Calculated properties

Within r2SCAN meta-GGA, monoclinic ZrY5N6 in C2/m is found to have a smallest interatomic separation of 2.322 angstrom.